## Cs2TiSi2Te6 (C2/m)
r²SCAN+rVV10 results
net magnetic moment: 0.00 μB per formula unit

## ScTiOsO6 (P1)
r²SCAN+U results
net magnetic moment: 0.00 μB/formula unit

## Na2Y(CO3)2(OH) (C2/c)
r²SCAN results
total spin moment: 0.00 μB per formula unit

## YOAt (R-3m)
HSE06+D3 results
total magnetic moment: 0.00 μB per formula unit

## Li2Eu2Te3 (R-3m)
PBE results
total magnetic moment: 14.0 μB/formula unit

## CdMn3Rh8O16 (P-4m2)
r²SCAN results
remark: another spin order may be lower
total magnetic moment per formula unit: 5.01 Bohr magnetons

## Rb2NiAuO4 (Cm)
r²SCAN+U results
total spin moment: 0.00 μB per formula unit

## Sc2V3O8 (C2/m)
PBEsol results
remark: other calculations of this phase find no net moment
total spin moment per formula unit: 4.89 μB

## Y2Ir (Pnma)
r²SCAN results
magnetic moment: 0.00 μB/formula unit

## Sr3FeNb2O9 (P-3m1)
r²SCAN+rVV10 results
remark: another spin order may be lower
magnetic moment: 4.00 μB/formula unit

## V2MnBC2 (Cmcm)
PBE results
total magnetic moment per formula unit: 0.00 Bohr magnetons

## dimanganese antimonide (Cmcm)
r²SCAN results
total magnetic moment: 0.05 μB/formula unit

## La4YAu2Bi (P212121)
r²SCAN+rVV10 results
remark: the magnetic order is undecided
magnetic moment per formula unit: 0.89 μB

## C4H24Cl2N8NiO8S4 (P-1)
revPBE0 results
remark: another spin order may be lower
magnetic moment per formula unit: 2.00 μB

## Mn3SeS2 (I4/mmm)
r²SCAN+rVV10 results
total magnetic moment per formula unit: 0.00 Bohr magnetons

## K2NaFeBr6 (Fm-3m)
HSE06 results
remark: not the ground state
net magnetic moment: 5.0 μB per formula unit

## MnPO4·6H2O (Cc)
r²SCAN+U+rVV10 results
remark: the magnetic order is undecided
total spin moment: 4.00 μB per formula unit

## BaHgS2 (I4/mcm)
PBEsol results
net moment: 0.00 μB/formula unit

## CaCo2P2 (I4/mmm)
r²SCAN results
total magnetic moment per formula unit: 1.41 Bohr magnetons

## Fe5Al3 (Im-3m)
LDA results
total spin moment per formula unit: 4.06 μB

## ScCoPdGa (F-43m)
r²SCAN results
net magnetic moment: 0.00 μB per formula unit

## orthorhombic CaNbO3
HSE06 results
magnetic moment: 0.00 μB/formula unit

## CsFeAs3O9 (P-6c2)
PBE+U results
remark: another spin order may be lower
total spin moment per formula unit: 4.21 μB

## Cs4(CN)Br3 (Aem2)
r²SCAN results
total magnetic moment: 0.00 μB per formula unit